PBEsol+DMFT predicts that perovskite LuNiO3 (No. 62) (+6.75% [010]/[100] shear strain) has a Sommerfeld constant of 13.800 mJ/(mol K²).

PBEsol+DMFT gives IrCo2Cu2Al (Imm2) (at 12 GPa) a Sommerfeld constant of 51.246 mJ/(mol K²).

PBEsol+DMFT gives the (10-10) surface of LaScNi2Ga2 (P-3m1) (3.7 Å film) a Sommerfeld constant of 10.674 mJ/(mol K²).

PBEsol+DMFT predicts that the Co-Au-In-Sn compound CoAu5InSn (No. 6) has a Sommerfeld constant of 48.744 mJ/(mol K²).

PBEsol+DMFT gives the Ta-Fe-Al-Ga compound Ta6FeAlGa (No. 174) (uniaxial [0001] strain of -0.5%) a Sommerfeld constant of 12.906 mJ/(mol K²).

PBEsol+DMFT predicts that the Mn-Ir-Ga compound MnIr3Ga4 (No. 229) (remark: not the ground state) has a Sommerfeld constant of 30.752 mJ/(mol K²).

PBEsol+DMFT gives ScNbGe (P4/nmm) a Sommerfeld constant of 10.260 mJ/(mol K²).

PBEsol+DMFT predicts that the La-Co-Rh compound LaCoRh (No. 74) (lattice fixed to that of LaIrRh) has a Sommerfeld constant of 12.711 mJ/(mol K²).

PBEsol+DMFT predicts that the Ti-W-Au compound Ti2WAu (No. 40) has a Sommerfeld constant of 7.928 mJ/(mol K²).

PBEsol+DMFT predicts that V2ZnN (R-3m) has a Sommerfeld constant of 6.836 mJ/(mol K²).

PBEsol+DMFT gives the titanium iron arsenide TiFeAs (No. 189) a Sommerfeld constant of 13.659 mJ/(mol K²).

PBEsol+DMFT gives BaSrNiSbO6 (No. 216) ((001) in-plane biaxial strain of +2%) a Sommerfeld constant of 12.70 mJ/(mol K²).

PBEsol+DMFT gives the (110) surface of TiAgAl2 (P4mm) (4.2 Å film) a Sommerfeld constant of 24.372 mJ/(mol K²).

PBEsol+DMFT gives a (001)-oriented surface of titanium vanadium nitride Ti3V2N4 (No. 12) (12.4 Å thin film) a Sommerfeld constant of 27.522 mJ/(mol K²).

PBEsol+DMFT gives Co2AlSiGe (No. 8) a Sommerfeld constant of 4.320 mJ/(mol K²).

PBEsol+DMFT gives the W-Ag-Ni compound WAg2Ni (No. 47) a Sommerfeld constant of 9.916 mJ/(mol K²).

PBEsol+DMFT gives the W-Ru compound WRu4 (No. 87) a Sommerfeld constant of 14.465 mJ/(mol K²).

PBEsol+DMFT predicts that the Fe-Sn compound FeSn4 (No. 139) has a Sommerfeld constant of 13.470 mJ/(mol K²).

PBEsol+DMFT predicts that a (001)-oriented surface of nickel telluride Ni8Te (No. 139) (5.4 Å thin film) has a Sommerfeld constant of 214.38 mJ/(mol K²).

PBEsol+DMFT predicts that ScTaCo4Ga2 (P-6m2) has a Sommerfeld constant of 34.720 mJ/(mol K²).

PBEsol+DMFT predicts that WV2S2Se4 (No. 8) has a Sommerfeld constant of 13.059 mJ/(mol K²).

PBEsol+DMFT gives the Ir-Pt-Ni compound Ir2PtNi (No. 119) a Sommerfeld constant of 14.716 mJ/(mol K²).

PBEsol+DMFT gives the lanthanum cobalt gallium boride LaCo2Ga2B (No. 123) (+3.38% [100]/[001] shear strain) a Sommerfeld constant of 31.854 mJ/(mol K²).

PBEsol+DMFT gives ZrNbSn (I4/mmm) a Sommerfeld constant of 4.401 mJ/(mol K²).

PBEsol+DMFT gives a (001)-oriented surface of Pd-In compound Pd2In (No. 62) (8.2 Å thin film) a Sommerfeld constant of 2.019 mJ/(mol K²).

PBEsol+DMFT gives Zr3NiO (Cmcm) (+1.5% biaxial strain in the (010) plane) a Sommerfeld constant of 9.140 mJ/(mol K²).

PBEsol+DMFT gives the Ru-Ir compound Ru2Ir (No. 187) a Sommerfeld constant of 6.501 mJ/(mol K²).

PBEsol+DMFT gives the Ca-Ni-Au-Ga compound Ca2NiAu3Ga4 (No. 115) ((100) in-plane biaxial strain of +3.6%) a Sommerfeld constant of 12.42 mJ/(mol K²).

PBEsol+DMFT predicts that Fe2InSi (P4/mmm) has a Sommerfeld constant of 27.704 mJ/(mol K²).

PBEsol+DMFT gives the Sc-Ru-Ir compound Sc2Ru3Ir (No. 166) (lattice fixed to that of Sc2Fe3Ir) a Sommerfeld constant of 11.634 mJ/(mol K²).

PBEsol+DMFT predicts that the La-Y-Ni compound LaYNi2 (No. 6) has a Sommerfeld constant of 7.796 mJ/(mol K²).

PBEsol+DMFT gives a (11-20)-oriented surface of Co-Ag compound Co3Ag (No. 187) (5.2 Å thin film) a Sommerfeld constant of 155.12 mJ/(mol K²).